We ran r2SCAN+U on ScFeZn2O5 (Pm, monoclinic) and found that its unit cell volume (Z = 8) is 833.0 Å³.
We ran DFT-LDA on Ag2CaTe2 (P-3m1, trigonal) and found that its unit cell volume is 126.0 Å³, its number of formula units Z is 1 and its volume per atom is 25.20 Å³.
We ran DFT-LDA on Ba3S2Se (P-3m1, trigonal) and found that its cell volume (Z = 1) is 192.3 Å³.
When Sc2YO3 (P-3m1, trigonal) is calculated with MACE-MPA-0 (machine-learned potential), the unit cell volume is 73.50 Å³ and the number of formula units Z is 1.
We ran r2SCAN+D3(BJ) on Zr4N4BrClI2 (Fmm2, orthorhombic) and found that its volume of the conventional unit cell is 1080 Å³ and its number of formula units Z is 4.
We ran r2SCAN+rVV10 on ZrMgAs2Se6 (P-31m, trigonal) and found that its conventional cell volume (Z = 1) is 233.0 Å³ and its volume per atom is 23.30 Å³.
We ran DFT-LDA on YLa3O6 (P3m1, trigonal) and found that its cell volume V (10 atoms) is 149.0 Å³.
When BiCsO2 (Pbcm, orthorhombic) is calculated with r2SCAN+rVV10, the unit cell volume (Z = 4) is 382.4 Å³ and the volume per atom is 23.90 Å³.
We ran r2SCAN meta-GGA on SnTiY (P4/nmm, tetragonal) and found that its unit cell volume is 144.6 Å³ and its number of formula units Z is 2.
When Mn2ScSbO6 (Fm-3m, cubic) is calculated with DFT (PBE) (remark: not the ground state), the cell volume is 507.7 Å³ and the number of atoms in the cell is 40.
When anatase TiO2 is calculated with Buckingham (force field), the volume of the conventional unit cell is 136.0 Å³ and the number of atoms in the cell is 12.
We ran r2SCAN meta-GGA on NiLuSiN (P4/nmm, tetragonal) and found that its cell volume V is 103.4 Å³ and its number of formula units Z is 2.
When TiZrSi2 (P2_1/m, monoclinic) is calculated with DFT (PBEsol), the unit cell volume is 128.3 Å³, the number of formula units Z is 2 and the volume per atom is 16.04 Å³.
When VAg2Se4 (P-42m, tetragonal) is calculated with r2SCAN+rVV10, the volume of the conventional unit cell (Z = 1) is 188.9 Å³ and the volume per atom is 26.98 Å³.
We ran r2SCAN meta-GGA on Li2Cd3O4 (C2/m) and found that its cell volume V is 222.1 Å³ and its number of formula units Z is 2.
We ran r2SCAN meta-GGA on MgGeN2 (I-42d) and found that its unit cell volume is 187.5 Å³ and its number of formula units Z is 4.
We ran r2SCAN meta-GGA on Ti4SiC2 (Cmcm, orthorhombic) and found that its volume of the unit cell (Z = 4) is 355.4 Å³ and its volume per atom is 12.69 Å³.
When ThRu2Pb2 (I4/mmm) is calculated with DFT (PBEsol), the volume of the conventional unit cell (Z = 2) is 223.7 Å³.
When ordered Mg0.75Hg0.25S (P-43m, cubic) is calculated with r2SCAN+rVV10, the volume of the unit cell (8 atoms) is 185.7 Å³ and the volume per atom is 23.21 Å³.
When ZnFeMn2 (F-43m, cubic) is calculated with r2SCAN meta-GGA, the unit cell volume is 220.4 Å³ and the number of formula units Z is 4.
When Ga2Al4AsBi5 (P3m1, trigonal) is calculated with MS1, the unit cell volume (12 atoms) is 367.9 Å³.
When NbFeBa2O6 (P4/mmm, tetragonal) is calculated with PET-OMat-S (machine-learned potential), the volume of the conventional unit cell (Z = 1) is 139.8 Å³.
When BeLi2Cl4 (I-4, tetragonal) is calculated with r2SCAN meta-GGA, the cell volume V is 289.9 Å³ and the number of atoms in the cell is 14.
We ran DFT-LDA on SnMo2S2Se4 (P3m1, trigonal) and found that its conventional cell volume is 186.7 Å³ and its number of formula units Z is 1.